Compound & Space group & System & Method & Remark & Result \\
\hline
NbAgTeO6 & P-31c, trigonal & hole transport & r2SCAN with spin–orbit coupling & The undoped crystal's own electrons and holes change the coefficient by 10 μV/K or more up to 10¹⁸ per cm³ at 600 K and up to 10¹⁹ at 900 K, and the second set's often at heavier doping and lower temperature too. Those values, of which some even have their sign reversed, hang on the gap, and on giving electrons and holes the same relaxation time. r2SCAN usually makes a gap too narrow. HSE06 gives these bands a gap of 1.99 eV & maximum S²σ/τ at 300 K 15 ×10¹⁰ W/(m K² s); maximum S²σ/τ at 600 K 23 ×10¹⁰ W/(m K² s); maximum S²σ/τ at 900 K 24 ×10¹⁰ W/(m K² s) \\
Ca2MgSb2 (calcium magnesium antimonide) & Cmc21, orthorhombic & n-type conduction & HSE06 with spin–orbit coupling & - & maximum S²σ/τ at 300 K 3.9 ×10¹⁰ W/(m K² s); maximum S²σ/τ at 600 K 10 ×10¹⁰ W/(m K² s); maximum S²σ/τ at 900 K 19 ×10¹⁰ W/(m K² s) \\
Ba2Si5N8 & Pmn21, orthorhombic & n-type conduction & HSE06 with spin–orbit coupling & - & maximum S²σ/τ at 900 K 37 ×10¹⁰ W/(m K² s) \\
ZnC4N2H4I2 & P21/m, monoclinic & n-type conduction & r2SCAN with spin–orbit coupling & - & maximum S²σ/τ at 300 K 8.4 ×10¹⁰ W/(m K² s); maximum S²σ/τ at 600 K 11 ×10¹⁰ W/(m K² s); maximum S²σ/τ at 900 K 10 ×10¹⁰ W/(m K² s) \\